Computed values

FeTi2Hf in Immm, orthorhombic | MS0 | conventional cell volume: 128.2 Å³ | number of atoms in the cell: 8
Pd2V2C in R-3m, rhombohedral | PET-OMat-S (machine-learned potential) | unit-cell volume (hexagonal axes, Z = 3): 189.5 Å³
Y2C in R-3m | DFT-r2SCAN | volume of the conventional unit cell (hexagonal axes): 208.4 Å³ | number of atoms in the cell: 9 | volume per atom: 23.16 Å³
Ag2BeSiTeSe3 in P1, triclinic | PET-MAD-S 1.6 (machine-learned potential) | cell volume: 189.7 Å³ | number of atoms in the cell: 8 | volume per atom: 23.71 Å³
Ge2Ga2Te5 in P-3m1, trigonal | rev-vdW-DF2 | conventional cell volume (9 atoms): 244.1 Å³
BaCaH2O2At2 in Cm | DFT-PBEsol | cell volume V: 393.1 Å³ | number of formula units Z: 2
Sc2PdAg in P4/mmm | MACE-MPA-0 (machine-learned potential) | unit cell volume: 77.18 Å³ | number of atoms in the cell: 4
Co7Fe in Pmmm, orthorhombic | PET-OMat-S (machine-learned potential) | cell volume (Z = 1): 87.78 Å³ | volume per atom: 10.97 Å³
WTiN2 in P3m1, trigonal | DFT-r2SCAN | volume of the unit cell: 47.22 Å³ | number of atoms in the cell: 4 | volume per atom: 11.80 Å³
SnSi2O6 in C222 | rigid-ion Morse (force field) | unit cell volume (Z = 2): 302.6 Å³
ordered LiPbP0.5Sb0.5 in R3m, rhombohedral | AM05 | cell volume (hexagonal axes, 18 atoms): 490.3 Å³
Cu3RbS2 in C2/m, monoclinic | DFT-r2SCAN | cell volume V (Z = 4): 446.9 Å³